DFT results

At the DFT (r2SCAN) level, tulameenite (FePt2Cu) (species: O2, start: crystal) shows a relative mass taken up as O2 in the first step of 3.1 %.